When alpha-GeSe is calculated with DFT-r2SCAN, the band edge's slope at 300 K (conduction edge at a fixed lattice) is -0.11 meV/K, the band edge's zero point shift (conduction edge at a fixed lattice) is -22 meV and the band edge's shift at 300 K (conduction edge at a fixed lattice) is -45 meV.
We ran DFT-r2SCAN on Cu2BeSiS4 (#121) and found that its band edge's slope at 300 K (conduction edge at a fixed lattice) is -0.16 meV/K, its band edge's zero point shift (conduction edge at a fixed lattice) is -72 meV and its band edge's shift at 300 K (conduction edge at a fixed lattice) is -93 meV.